DFT results

With GGA-PBEsol, we obtain for Be2Zn3S4Se (I-4m2) a lowest ω_opt(Γ) (< 0 if imaginary) of 71.98 1/cm, an average high-frequency dielectric constant of 5.967, a directionally averaged long-wavelength refractive index of 2.443 and a signed birefringence (nε − nω) of 0.017.
Calculations on CrCl2 (chromium dichloride) (Pnnm) with RPBE (remark: it relaxed far from the starting structure; in its own antiferromagnetic order) yield a total magnetic moment per atom of 0.00 μB/atom.
Calculations on a CuInTe2(103)/AgGaTe2(103) stack, fit 2 with r²SCAN+rVV10 yield a work of separation of 1.17 J/m2, a distance between the closest film and substrate atoms of 2.58 Å and a potential step due to the interface dipole of -0.36 eV.
Calculations on Ba2CoSi2O7 (C2/c) with r²SCAN+U yield a m* of holes at 27° from the c-axis of 19 mₑ and an effective hole mass along a direction tilted 27° from the normal to the b–c plane of 37 mₑ.
With r²SCAN+rVV10, we obtain for the (101) surface plane of CaPtCu intermetallic (Imma) an electron work function of 2.99 eV.
Calculations on Cs2Ba2AsSb (P4mm) with r²SCAN yield a cell length a of 5.852 Å, a unit cell dimension c of 8.677 Å, a density ρ of 4.120 g cm⁻³, a mean nearest-neighbour (NN) spacing of 3.462 Å, a shortest Cs–neighbor distance in the first coordination shell of 3.686 Å and a maximum distance from Cs to its first-shell neighbors of 3.694 Å.
Calculations on holes in ZrOF2 (Pca21) with r²SCAN + SOC yield a highest power factor normalised by the relaxation time at 300 K with a Seebeck coefficient of magnitude no less than 100 microvolts per K of 9.4 ×10¹⁰ W/(m K² s).
Calculations on the silver nickel iridium oxide AgNi2IrO6 (R3) with r²SCAN+U yield a fractional change in magnetic moment per fractional change in volume of 1.20 and a K of 152 GPa.